formula; symmetry; method; slope of Eg versus pressure [meV/GPa]; computed band gap volume deformation potential [eV]; computed V(∂Eg^dir/∂V) [eV]; bulk modulus under hydrostatic loading [GPa]
C7H13N3O3; P2_1; r²SCAN+rVV10; -56.5; 0.80; 0.66; 14.2